First-principles data

- TaTe2 (space group Fmm2): r2SCAN+rVV10 states at the Fermi level 0.12 per eV per atom
- AgPd2Rh (space group R-3m): r2SCAN states at the Fermi level 0.98 per eV per atom
- SrPtAuBi2 (space group P21/m): r2SCAN+rVV10 states at the Fermi level 0.39 per eV per atom
- Au6MgY5 (space group Immm): r2SCAN states at the Fermi level 0.55 per eV per atom
- MoPt2Zn (space group P4/mmm): r2SCAN states at the Fermi level 0.48 per eV per atom
- Au6Ba2GeIn (space group C2/m): r2SCAN states at the Fermi level 0.35 per eV per atom
- Ba2Pd4PtSb3 (space group P-4m2): r2SCAN states at the Fermi level 0.57 per eV per atom
- CuGaLaPd (space group R3m): r2SCAN states at the Fermi level 0.62 per eV per atom
- AlMoP (space group I4mm): r2SCAN states at the Fermi level 0.082 per eV per atom
- TaW3 (space group P4/mmm): r2SCAN states at the Fermi level 0.33 per eV per atom
- MgPd5Zn6 (space group Immm): r2SCAN states at the Fermi level 0.35 per eV per atom
- Al2AuNi3 (space group P4/mmm): r2SCAN states at the Fermi level 0.48 per eV per atom
- Bi2Nb3Se6 (space group P63/mcm): r2SCAN+rVV10 states at the Fermi level 0.38 per eV per atom
- ScZn3 (space group P63/mmc): r2SCAN states at the Fermi level 0.41 per eV per atom
- CoZn5 (space group Cmmm): r2SCAN states at the Fermi level 0.28 per eV per atom
- Ba3Ni2Zn4 (space group C2/m): r2SCAN states at the Fermi level 0.69 per eV per atom